V2O5 in #5
functional: DFT (r2SCAN)
volume of the conventional unit cell: 532.3 Å³
number of atoms in the cell: 28

IrSi64 in #166
functional: DFT (r2SCAN)
cell volume V (hexagonal axes, 195 atoms): 3908 Å³